{"formula": "Mn2La2CSi2", "sg": "#12", "case": "using the La2Mn2CGe2 cell parameters", "xc": "TM", "remark": "doubtful: the average over energy may be far from the value at the Fermi level itself, and can even change the other way", "density of states within about 0.2 eV of the Fermi level [states/eV per atom]": 0.853}